With r²SCAN, we obtain for a randomly substituted solid solution of Ni0.25Mg0.75S (Fm-3m) a mixing energy of 39.6 meV atom⁻¹, an interaction parameter Ω of 0.423 eV per shared site, a net magnetic spin moment μ_spin of 0.00 μ_B/atom, a density of 3.21 g/cm^3 and a departure of the cell volume from Vegard's law (positive if larger) of 0.7 %.

With r2SCAN+U, we obtain for CaCoF4 (Cmmm) a mean Co spin moment together with the spin it induces in its surroundings of 3 μB.

Calculations on DyPaMoO6 (P4_2nm) with r²SCAN yield a shortest Mo–O distance of 2.03 Å, a shortest Pa–O distance of 2.16 Å and a shortest Dy–O distance of 2.23 Å.

Calculations on PdAu (Pm-3m) with r²SCAN yield a shear modulus G of 33.3 GPa, a modulus of elasticity of 93.6 GPa, a Poisson ratio (ν) of 0.41, a density of 15.5 g/cm^3, a bulk modulus of 166 GPa and an A^U of 16.

Calculations on Sb deposited on BeTe(110) with r²SCAN yield an interface energy per unit area of 0.718 J/m2.

Calculations on Cs2TlMoF6 (Fm-3m) with r2SCAN+U yield a 300 K effective density of valence-band states NV of 3.5e+21 cm^-3, a valence-band separation Ev1 − Ev2 within the VBM spin channel of 0.00 eV and an energy offset to the valence-band maximum of the other spin channel of 1.33 eV.

With r2SCAN with spin–orbit coupling, we obtain for ScFeIr (Imma) an orbital moment per Fe atom (M ∥ a) of 0.088 μB and an iron orbital moment m_orb for S ∥ c of 0.074 μB.

Calculations on the (010) face of LaBrI2 (P2_1/m) (11.4-Å-thick slab) with vdW-DF2 yield a surface EA of 4.28 eV.

With r²SCAN, we obtain for the (10-2) face of V8MoGe (P2/m) a WF of 4.11 eV.

Calculations on amorphous Si25Se60Te15 with r2SCAN+rVV10 (remark: a learned potential made the glass) yield a density of 3.83 g/cm^3.

Calculations on Sc3RuGaAl2Ge2 (Amm2) with r²SCAN (remark: metallic, and in good metals electrons carry most of the heat) yield a K/μ of 1.44, a vl of 6.31 km/s, a shear wave velocity of 3.79 km/s, a Debye sound velocity vD of 4.19 km/s, a T_Debye of 482 K and a κL,min of 1.2 W/m·K.

Measurements on unstrained PbO2 (β, P42/mnm) find an optical gap of 1.7 eV. With r2SCAN-L, we obtain for PbO2 (C2/m) (uniaxial ε_[010] = +3%, ε⊥ = 0) a theoretical band gap of 0.00 eV.

Calculations on C7H5BrN2S (P-1) with r2SCAN+rVV10 yield an energy above the convex hull of 355 meV atom⁻¹, a cohesive energy of 4.89 eV/atom and a density of 1.93 g/cm^3.

With r²SCAN, we obtain for W2Rh9Ga (P4/mmm) an imaginary part of the dielectric constant due to interband transitions at 3 eV of 26 and an imaginary part of the dielectric constant due to interband transitions at 5 eV of 7.8.

With a dielectric-dependent hybrid with spin–orbit coupling, we obtain for the junction between NaSbO3 and PbTi0.75Sn0.25O3 grown on SrTiO3(001) a band offset VBM(NaSbO3) − VBM(PbSn0.25Ti0.75O3) of -1.88 eV, a theoretical band gap Eg of NaSbO3 of 3.31 eV and a theoretical band gap Eg of PbTi0.75Sn0.25O3 of 2.54 eV.

With r2SCAN+rVV10, we obtain for SrP15 (P-1) an energy per unit area required to peel a layer from the bulk of 25.3 meV/Å², an energy of exfoliation of 48 meV atom⁻¹, a N(EF) of the monolayer of 0.35 per eV per atom, a monolayer work function of 4.11 eV and an overall nucleus-to-nucleus thickness of the 2D sheet of 9.87 Å.